With r²SCAN+rVV10, we obtain for C$_4$H$_6$O$_2$N$_2$ [No. 14] a bulk modulus of 23 GPa. Calculations on Bi4Se3S3 [Pmc21] with HSE06 with spin–orbit coupling yield a undoped conductivity over relaxation time (600 K) of 0.00012 ×10¹⁸ per Ω m s and a undoped conductivity over relaxation time (900 K) of 0.0074 ×10¹⁸ per Ω m s. With r²SCAN+rVV10 with HSE06 band edges, we obtain for F on S's site in stibnite Sb2S3 [Pnma] (site 4c at 0.38 0.25 0.56, in the growth that favours it most) (remark: further charges may be stable) a formation energy with Fermi level in mid gap of 0.35 eV. With r²SCAN+rVV10 and r²SCAN, we obtain for Mg5TeSe4 [I-4m2] a strongest Raman line of 327 cm-1, a strongest Raman line percent of area of 23, a strongest Raman line efficiency of 16 ×10⁻⁹ per cm per sr, a total Raman efficiency of 67 ×10⁻⁹ per cm per sr and a mean electronic permittivity of 4.42. With r²SCAN, we obtain for Ti2CoIr2CuAl2 [P-4m2, no. 115] a magnetic moment of 0.00 μB/atom. Calculations on double perovskite La$_2$O$_6$PtZn with r²SCAN yield a rms displacement along one axis (O, 0 K) of 5.8 pm, a rms displacement along one axis (O, 300 K) of 8.6 pm, a rms displacement along one axis (Zn, 0 K) of 4.0 pm, a rms displacement along one axis (Zn, 300 K) of 7.4 pm, a rms displacement along one axis (La, 0 K) of 3.4 pm and a rms displacement along one axis (La, 300 K) of 7.5 pm. With r²SCAN, we obtain for PdPt$_2$Rh$_9$ [No. 123] a plasma frequency of 7.38 eV, a rms Fermi velocity of 4.49 ×10⁵ m/s, a resistivity times mean free path of 4.46 ×10⁻¹⁶ Ω m², a lowest plasma frequency of 7.05 eV, a highest plasma frequency of 7.54 eV and a resistivity times mean free path along best axis of 4.25 ×10⁻¹⁶ Ω m². With r²SCAN, we obtain for Ca2TiO4 [Fddd] a gap slope with pressure of 17.4 meV/GPa, a calculated gap slope with log volume of -1.65 eV, a calculated least direct gap slope with log volume of -1.27 eV and a hydrostatic bulk modulus of 94.7 GPa. With r²SCAN, we obtain for CaLa$_2$Sn$_5$ [No. 63] a nearest neighbours (Sn–Sn) of 3.04 Å, a nearest neighbours (Ca–Sn) of 3.11 Å and a nearest neighbours (La–Sn) of 3.32 Å. With r²SCAN+U+rVV10, we obtain for Cl$_8$Fe$_2$Zn [No. 12] a Curie Weiss temperature of -43 K. Calculations on Cs2Pb(SO4)2 [R-3m] with r²SCAN yield a volume of 16.8 Å³/atom. Calculations on Sr2P2S6 [P21/c] with r²SCAN yield a mean on site force constant (Sr) of 61 N/m, a mean on site force constant (P) of 395 N/m and a mean on site force constant (S) of 146 N/m. Calculations on the Re$_\text{W}$ defect in MoSe$_4$W [No. 35] with r²SCAN+rVV10 with HSE06 band edges yield a zero phonon line (hole capture at charge 0) of 1.01 eV, a relaxation energy (hole capture at charge 0) of 0.21 eV, a mean phonon energy (hole capture at charge 0) of 19 meV, a lower bound on the Huang Rhys factor (hole capture at charge 0) of 11.1, a classical barrier to nonradiative capture (hole capture at charge 0) of 0.78 eV and an emission peak if radiative (hole capture at charge 0) of 0.80 eV. Calculations on WMo2Al [Fm-3m] with LDA yield a density of states within about 0.4 eV of the Fermi level of 0.853 states/eV per atom. Calculations on Fm-3m Fe3Si(100) on R-3m NaYS2(10-14) with r²SCAN+rVV10 (remark: this method failed a lab check: work of separation) yield a work of separation of 1.27 J/m². With HSE, we obtain for the inner-shell 1s electrons of O atoms in O$_{12}$WY$_6$ [No. 148] a binding energy from the valence band top of 526.25 eV.